Calculated properties

Co₂Ti in #194
functional: PBEsol
net moment per formula unit: 0.81 μB

MnNa₂I₅Br in #107
functional: HSE06
remark: another spin order may be lower
net moment per formula unit: 3.00 μB